{"compound": "RbKCl2", "space_group": "R-3m", "method": "PBEsol", "unit-cell volume (hexagonal axes) [Å³]": 392.4, "number of formula units Z": 3}
{"compound": "tetragonal NbAs (niobium monoarsenide)", "space_group": "#109", "method": "r²SCAN-L", "unit-cell volume [Å³]": 142.0, "number of formula units Z": 4, "volume per atom [Å³]": 17.75}
{"compound": "tetragonal MgPd6BBi", "space_group": "#131", "method": "r2SCAN", "unit-cell volume (18 atoms) [Å³]": 278.6}
{"compound": "NaRhH3", "space_group": "P63/mmc", "method": "r2SCAN", "unit-cell volume (20 atoms) [Å³]": 193.6, "volume per atom [Å³]": 9.680}
{"compound": "Ba3SrBiSb", "space_group": "Imm2", "method": "SevenNet-0 (machine-learned potential)", "unit-cell volume [Å³]": 524.8, "number of formula units Z": 2}
{"compound": "Co2Pd3O9", "space_group": "P-1", "method": "r2SCAN", "unit-cell volume (Z = 2) [Å³]": 276.6}
{"compound": "tetragonal Ni2CuSn", "space_group": "#123", "method": "PET-OMat-S (machine-learned potential)", "unit-cell volume (4 atoms) [Å³]": 53.33}
{"compound": "tetragonal ordered Ga0.4Al0.6P", "space_group": "#119", "method": "r2SCAN", "unit-cell volume [Å³]": 409.0, "number of atoms in the cell": 20}
{"compound": "rhombohedral Ba8Ir4AlGa3", "space_group": "#160", "method": "r2SCAN", "unit-cell volume (hexagonal axes) [Å³]": 1802, "number of atoms in the cell": 48, "volume per atom [Å³]": 37.55}
{"compound": "orthorhombic BaTaO2N (BTON)", "space_group": "#26", "method": "r²SCANh", "unit-cell volume [Å³]": 140.6, "number of formula units Z": 2}
{"compound": "hexagonal TlBi2", "space_group": "#191", "method": "MACE-MPA-0 (machine-learned potential)", "unit-cell volume (3 atoms) [Å³]": 96.82}
{"compound": "chalcopyrite beryllium silicon nitride", "method": "PBE", "unit-cell volume [Å³]": 136.8, "number of formula units Z": 4, "volume per atom [Å³]": 8.552}
{"compound": "cubic PbSrHfZrO6", "space_group": "#216", "method": "PBE", "unit-cell volume [Å³]": 579.6, "number of atoms in the cell": 40}
{"compound": "tetragonal Y2CdGe2", "space_group": "#127", "method": "r2SCAN", "unit-cell volume [Å³]": 223.6, "number of formula units Z": 2, "volume per atom [Å³]": 22.36}
{"compound": "InGa5N5Sb", "space_group": "P3m1", "method": "LDA", "unit-cell volume (Z = 1) [Å³]": 169.7, "volume per atom [Å³]": 14.14}
{"compound": "tetragonal CuAgZn2", "space_group": "#123", "method": "r2SCAN", "unit-cell volume (4 atoms) [Å³]": 55.88}